Computed values

| compound | space group | method | bulk modulus [GPa] |
|---|---|---|---|
| LiAlTe2 (lithium aluminum telluride) | P-3m1, trigonal | PET-OMAD-S (machine-learned potential) | 44 |
| HgGa4As4Se | R3m | r²SCAN+rVV10 | 70 |
| Cs2CoSiO4 | Cmc21, orthorhombic | r²SCAN+U | 39 |
| antifluorite dipotassium oxide | Fm-3m, cubic | r²SCAN+rVV10 | 34 |